Simulation summary

According to r2SCAN, Sb_(Ge,Si) at the NiSi<sub>0.5</sub>Ge<sub>0.5</sub>(010)/Si<sub>0.5</sub>Ge<sub>0.5</sub>(001) interface (1.62 × 10¹⁴ atoms per square centimeter) (remark: the reference site may not be converged; an idealized interface; this method failed its lab check) has a bulk-to-interface segregation energy ΔE<sub>seg</sub> (Si<sub>0.5</sub>Ge<sub>0.5</sub> bulk reference) of -0.86 eV, a bulk-to-interface segregation energy ΔE<sub>seg</sub> (NiSi<sub>0.5</sub>Ge<sub>0.5</sub> bulk reference) of -0.55 eV and an impurity energy difference (NiSi<sub>0.5</sub>Ge<sub>0.5</sub> bulk minus Si<sub>0.5</sub>Ge<sub>0.5</sub> bulk) of -0.31 eV.